Calculated properties

When Ca5Sn2N6 (C2/m) is calculated with r2SCAN, the conventional cell volume (Z = 4) is 860.6 Å³. We ran PET-OMat-S (machine-learned potential) on Mg4IrRhGe2 (P-6m2) and found that its conventional cell volume is 141.3 Å³ and its number of formula units Z is 1.